Laboratory data

- BeNi (CsCl type, Pm-3m, 2 atoms per cell): conventional cell volume (measured) 17.58 Å³, or 8.79 Å³ per atom